Computed values

According to DFT-HSE06, ordered In₀.₂₅Ga₀.₇₅P [P3m1, trigonal] has a calculated bandgap energy of 1.68 eV. At the GW (G₀W₀@r2SCAN) level, Rb₂PdH₄ [P4₂/mnm, tetragonal] shows a calculated bandgap energy of 5.50 eV. According to DFT-HSE06, NbV₂Se₄ [C2/m, monoclinic] has a calculated bandgap energy of 0.76 eV. According to DFT-HSE06, Li₂Ag₄P₆O₁₈·2H₂O [P1̄, triclinic] has a calculated bandgap energy of 4.31 eV. At the DFT-HSE06 level, Sr5Bi3N [I4/mcm] shows a calculated bandgap energy of 1.08 eV. At the DFT-HSE06 level, KNaFe₂Cl₈ [C2/m, monoclinic] shows a calculated bandgap energy of 3.67 eV. At the DFT-HSE06 level, Rb6Li2Cu4Te3S3 [Amm2] shows a calculated bandgap energy of 2.60 eV. According to HISS, VRu3 [Pmm2] has a calculated bandgap energy of 0.00 eV. At the DFT-r2SCAN level, Sr3IrIn [Pmmn] shows a calculated bandgap energy of 0.00 eV. According to DFT-r2SCAN, Co₃InN [Pm3̄m, cubic] has a calculated bandgap energy of 0.00 eV. At the DFT-HSE06 level, FeSeO4 [Cmcm] shows a calculated bandgap energy of 2.63 eV. According to DFT-HSE06, CsGaThS4 [P21/m] has a calculated bandgap energy of 3.05 eV.